Computed values

crystal; symmetry; theory; result
orthorhombic WTa₃; #71; PBEsol+SOC; "plasma energy ħω_p 6.8 eV; RMS Fermi speed 0.57 ×10⁶ m/s; DOS at EF summed over both spin channels 0.93 per eV per atom; electron–phonon coupling constant λ 0.52; λtr 0.48; phonon energy at which the cumulative transport electron-phonon coupling reaches half its total 16 meV"
tetragonal Pd₄Ni₅; #139; DFT (PBEsol); "majority-spin plasma energy 4.7 eV; majority-spin density of states at the Fermi level 0.14 per eV per atom; majority-spin electron–phonon coupling constant λ 0.061; transport EPC parameter in the majority spin channel 0.057; minority-spin plasma energy 4.1 eV; minority-spin electronic density of states N_↓(EF) 1.51 per eV per atom"
orthorhombic GaNb₃C; #63; r2SCAN meta-GGA; "plasma energy ħω_p 3.3 eV; RMS Fermi speed 0.37 ×10⁶ m/s; logarithmic moment ωln of the Eliashberg function 21 meV; root-mean-square phonon energy ħω_2 weighted by electron–phonon coupling 29 meV; electron-phonon coupling constant λ times mean square phonon energy 440 meV²; energy below which phonons contribute 50% of the EPC constant λ 20 meV"
HfVSi; P4/nmm; PBEsol+SOC; "plasma energy ħω_p 3.6 eV; RMS Fermi speed 0.43 ×10⁶ m/s; DOS at EF summed over both spin channels 0.42 per eV per atom; electron–phonon coupling constant λ 0.22; λtr 0.22; phonon energy at which the cumulative transport electron-phonon coupling reaches half its total 28 meV"